Computed values

triclinic Rb$_2$CuCo$_3$F$_{12}$ (P-1, no. 2) by HSE06 -> calculated band gap 1.5 eV
tetragonal HfRu$_4$Zn$_2$Ge (P4/mmm, no. 123) by r²SCAN -> formation energy -0.3 eV atom⁻¹
orthorhombic arsenic pentoxide by r²SCAN -> high-frequency dielectric constant 3.38, vibrational part of the static dielectric constant 5.54, refractive index n 1.84, birefringence 0.050, sub-gap reflectivity R 0.087, electronic polarizability 9.04 Å³ per formula unit
4H-silver (P6$_3$/mmc, no. 194) by isotropic Eliashberg theory in r2SCAN -> r2SCAN superconducting transition temperature from isotropic Eliashberg theory including any spin-orbit correction 0.0 K
monoclinic Pd$_2$GaTe (P2$_1$/c, no. 14) by r²SCAN -> formation energy -0.5 eV atom⁻¹
Cu2InAlTe4 (I-4), In vacancy by r2SCAN+rVV10 with HSE06 band edges (remark: further charges may be stable) -> transition level ε(-1/0) measured from the VBM 0.05 eV, transition level ε(-1/0) measured down from the CBM 1.50 eV, transition level ε(-2/-1) measured from the VBM 0.38 eV, transition level ε(-2/-1) measured down from the CBM 1.17 eV, transition level ε(-3/-2) measured from the VBM 0.73 eV, transition level ε(-3/-2) measured down from the CBM 0.82 eV
SrCaAuSb (F-43m) by r²SCAN (remark: signs depend on the cell's orientation) -> second-order nonlinear coefficient d$_{14}$ -101 pm/V
Ba2FeAuN (P4/mmm) by PBEsol -> K$_0$ 66 GPa